crystal  symmetry  method  result
MgAg2GeSe4  I-42m  DFT-r2SCAN  unit cell volume (16 atoms) 414.3 Å³
Heusler AlPd2Ti  -  DFT-PBEsol  unit-cell volume 235.9 Å³; number of formula units Z 4
orthorhombic Al2InP3  Imm2  GFN1-xTB (tight binding)  unit-cell volume 275.6 Å³; number of formula units Z 2; volume per atom 22.97 Å³
TlNiAlF6  P312  MACE-MPA-0 (machine-learned potential)  unit cell volume 145.5 Å³; number of formula units Z 1
tetragonal Hf2O9Sr3Ti  P4/mmm  DFT-PBEsol  unit cell volume (Z = 1) 197.2 Å³; volume per atom 13.15 Å³
AgAl2S4  P-42m  PET-OMat-S (machine-learned potential)  unit-cell volume 157.5 Å³; number of atoms in the cell 7; volume per atom 22.50 Å³
tetragonal KO2Tl  I-42d  DFT-r2SCAN  unit cell volume (16 atoms) 299.7 Å³
C15 ZrMo2  Fd-3m  rev-vdW-DF2  volume of the conventional unit cell 433.7 Å³; number of formula units Z 8
orthorhombic HoMn4Ni8  Fmm2  DFT-PBE  unit cell volume (Z = 4) 652.1 Å³
monoclinic C4O4Sr  C2/m  DFT-r2SCAN  volume of the unit cell 256.5 Å³; number of atoms in the cell 18
Mg4SSe3  R3m  DFT-PBEsol  conventional cell volume (hexagonal axes, 24 atoms) 604.9 Å³
trigonal Bi2Pt  P-3m1  r2SCAN+rVV10  unit cell volume 79.53 Å³; number of formula units Z 1
rhombohedral BiLi4Nb2O12Ta  R3  revPBE  cell volume (hexagonal axes) 692.3 Å³; number of formula units Z 3; volume per atom 11.54 Å³
tetragonal Al4GaSb5  I-4m2  DFT-PBEsol  unit cell volume 581.4 Å³; number of formula units Z 2
TiMoN2  P3m1  PET-OMat-S (machine-learned potential)  unit-cell volume (Z = 3) 119.3 Å³
antiperovskite AuK3O  -  DFT-r2SCAN  volume of the unit cell 142.9 Å³; number of formula units Z 1